{"formula": "Ba1 K2 Np2 S7", "sg": "I4/mmm", "xc": "r2SCAN+rVV10", "distance to the convex hull [meV atom⁻¹]": 133, "cohesive energy [eV per atom]": 4.61, "calculated density [g/cm^3]": 4.39}